Simulation summary

Au5 Ga2 Sn2 [No. 12] was studied in r²SCAN, where its R(450 nm) equals 67 %, its R(550 nm) equals 69 %, its R(633 nm) equals 73 % and its R(650 nm) equals 74 %.

Within r²SCAN, Li3NpN3 [Pm-3m] is found to have a Np-projected spin moment magnitude from a calculation with spin-orbit coupling of 1.13 μ_B.